First-principles data

crystal; symmetry; functional; net moment per formula unit [μB]
CdIr4Y; F-43m; DFT (PBE); 0.00
Bi2CsNb3Sb3; P63/mmc; r²SCAN+rVV10; 0.00